## NaSrCuS2 in P2/c, no. 13
r2SCAN results
volume of the conventional unit cell: 234.9 Å³
number of atoms in the cell: 10

## Ta4Nb3C7 in R-3m, no. 166
PBE results
volume of the unit cell (hexagonal axes, 42 atoms): 472.1 Å³

## Pt3Pd2Ga in C2/m, no. 12
PBEsol results
unit cell volume: 352.8 Å³
number of atoms in the cell: 24
volume per atom: 14.70 Å³

## Lu2FeAl3 in R-3m, no. 166
PET-OMat-S (machine-learned potential) results
volume of the unit cell (hexagonal axes, 18 atoms): 327.9 Å³